First-principles data

We ran DFT (PBEsol) on W8CoCuSi2 (space group No. 89) and found that its magnetic moment is 0.19 μB/formula unit.
We ran DFT-LDA on CuNi2O3 (space group C2/m) and found that its magnetic moment per formula unit is 0.32 μB.
We ran SOGGA11 on Mg2MnN3 (space group No. 2) and found that its magnetic moment per formula unit is 0.00 μB.
We ran r2SCAN+U on FeSnO2F2 (space group Pmn21) and found that its magnetic moment per formula unit is 0.00 μB.